First-principles data

Q: What does HSE06 give for Cd2HgS2Te [Imm2, #44]?
A: The volume of the conventional unit cell is 342.6 Å³ and the number of formula units Z is 2.

Q: What does r2SCAN give for skutterudite CeRu4Sb12?
A: The volume of the conventional unit cell (Z = 2) is 811.6 Å³.

Q: What does PET-MAD-S 1.6 (machine-learned potential) give for Ti3AlB2 [P63/mmc]?
A: The volume of the conventional unit cell is 165.6 Å³ and the number of formula units Z is 2.

Task: estimate the LDA result for TiNbGeC [P-6m2, #187].
Answer: volume of the conventional unit cell (8 atoms) 106.9 Å³ and volume per atom 13.36 Å³

Q: What does PBEsol give for CoPt3Ni2 [P4/mmm, #123]?
A: The volume of the conventional unit cell (Z = 1) is 77.16 Å³.

Q: What does MACE-MPA-0 (machine-learned potential) give for La2Ni3ZnSb4 [P-4m2, #115]?
A: The volume of the conventional unit cell (Z = 1) is 211.5 Å³.

Q: What does r2SCAN give for RbTaMoO6 [Ima2, #46]?
A: The volume of the conventional unit cell is 571.3 Å³, the number of atoms in the cell is 36 and the volume per atom is 15.87 Å³.

Q: What does r2SCAN+U give for Mn3W(PO4)6 [R3, #146]?
A: The volume of the conventional unit cell (hexagonal axes, Z = 3) is 1250 Å³.

Q: What does PET-OMAD-S (machine-learned potential) give for WC-type osmium monoboride?
A: The volume of the conventional unit cell is 20.41 Å³ and the number of atoms in the cell is 2.

Task: estimate the PBEsol result for SrRu2Ga5 [Immm, #71].
Answer: volume of the conventional unit cell (Z = 2) 290.7 Å³

Task: estimate the PBEsol result for VMnB4 [Pmmm, #47].
Answer: volume of the conventional unit cell 45.17 Å³ and number of formula units Z 1

Q: What does PBEsol give for BeMnS2 [I-42d, #122]?
A: The volume of the conventional unit cell (Z = 4) is 265.7 Å³ and the volume per atom is 16.60 Å³.

Q: What does vdW-DF give for Ca2MgPAs [Cmc2_1, #36]?
A: The volume of the conventional unit cell is 514.9 Å³, the number of formula units Z is 4 and the volume per atom is 25.74 Å³.

Q: What does PBEsol give for Ta3Pt5 [Cmmm, #65]?
A: The volume of the conventional unit cell is 251.3 Å³ and the number of atoms in the cell is 16.

Task: estimate the LDA result for Li2CdSiSe4 [I-4, #82].
Answer: volume of the conventional unit cell (16 atoms) 367.5 Å³ and volume per atom 22.97 Å³

Task: estimate the PET-MAD-S 1.6 (machine-learned potential) result for Cd3ZnTe4 [Cmmm, #65].
Answer: volume of the conventional unit cell 440.2 Å³ and number of formula units Z 2